DFT results

Sn3Ge7Si6 [R3m]
functional: DFT-r2SCAN
volume of the unit cell (hexagonal axes): 1145 Å³
number of formula units Z: 3

Sc3AsTe3 [P63/m]
functional: r2SCAN+rVV10
volume of the unit cell: 423.5 Å³
number of formula units Z: 2

BaRh2P2 [I4/mmm]
functional: DFT-r2SCAN
volume of the unit cell: 198.1 Å³
number of formula units Z: 2
volume per atom: 19.81 Å³

Zr2Al [Amm2]
functional: DFT-PBEsol
volume of the unit cell (Z = 4): 245.4 Å³

PuOs2 [P63/mmc]
functional: DFT-PBEsol
volume of the unit cell: 207.3 Å³
number of atoms in the cell: 12

CdGeAsP [I212121]
functional: MACE-MPA-0 (machine-learned potential)
volume of the unit cell: 393.6 Å³
number of formula units Z: 4

Cu3Au-type NiPt3
functional: r2SCAN+rVV10
volume of the unit cell (4 atoms): 56.51 Å³

cubic perovskite caesium calcium bromide
functional: DFT-r2SCAN
volume of the unit cell: 186.4 Å³
number of atoms in the cell: 5

Ti2As [Pnma]
functional: DFT-r2SCAN
volume of the unit cell (12 atoms): 191.2 Å³

Sc5Ag4Tl [P4/mmm]
functional: DFT-PBEsol
volume of the unit cell (10 atoms): 199.6 Å³

C15H9I2N [P-1]
functional: r2SCAN+rVV10
volume of the unit cell: 657.7 Å³
number of formula units Z: 2

ScTi(BO3)2 [P21/c]
functional: DFT-HSE06
volume of the unit cell: 194.0 Å³
number of formula units Z: 2

ScAg5 [P4/mmm]
functional: PET-OMat-S (machine-learned potential)
volume of the unit cell (Z = 1): 111.7 Å³

Y2TeS [P63/mmc]
functional: HSE03
volume of the unit cell: 196.9 Å³
number of formula units Z: 2
volume per atom: 24.61 Å³

AuSnBi [F-43m]
functional: PBEsol+SOC
volume of the unit cell (12 atoms): 319.3 Å³

Th2N2S [P-3m1]
functional: DFT-r2SCAN
volume of the unit cell: 97.19 Å³
number of formula units Z: 1

Cu2ZnSnSeTe3 [Cm]
functional: HISS
volume of the unit cell (16 atoms): 434.6 Å³

Mg2Cd3Te5 [I-4m2]
functional: DFT-r2SCAN
volume of the unit cell: 693.0 Å³
number of atoms in the cell: 20

Cd4ZnHgSe6 [Cm]
functional: r2SCAN+rVV10
volume of the unit cell: 657.8 Å³
number of formula units Z: 2

defect chalcopyrite HgIn2Te4 [I-4]
functional: DFT-PBE
volume of the unit cell (Z = 2): 521.5 Å³

ZrMoC2 [R-3m]
functional: DFT-r2SCAN
volume of the unit cell (hexagonal axes, Z = 3): 138.1 Å³

GeAsSe [P-3m1]
functional: r2SCAN+D4
volume of the unit cell: 146.6 Å³
number of atoms in the cell: 6
volume per atom: 24.44 Å³

Pb4ZnS2Te3 [R3m]
functional: DFT-PBEsol
volume of the unit cell (hexagonal axes): 1082 Å³
number of formula units Z: 3

Ta2S3 [P21/m]
functional: DFT-r2SCAN
volume of the unit cell (Z = 2): 178.2 Å³
volume per atom: 17.82 Å³